DFT results

With r2SCAN+rVV10, we obtain for K2NbBr2Cl4 [C2/m] a mean Bader charge (K) of 0.88 e, a mean Bader charge (Nb) of 2.13 e, a mean Bader charge (Br) of -0.63 e and a mean Bader charge (Cl) of -0.66 e.